{"compound": "BaPtAs2", "space_group": "Cmcm", "method": "PBEsol", "lowest optical phonon at the zone centre (negative if imaginary) [cm⁻¹]": 64.92}
{"compound": "tetragonal La2Ni4Ge3Sb", "space_group": "P4mm, tetragonal", "method": "r2SCAN", "density [g/cm³]": 7.80}
{"compound": "CaPbMgCl6", "space_group": "P-31c", "method": "r2SCAN+rVV10", "hole mass (in the ab plane) [m_e]": 1.0, "hole mass (along c) [m_e]": 0.81}
{"compound": "LiScI4", "space_group": "P2/m", "method": "LDA", "volume [Å³/atom]": 31.6}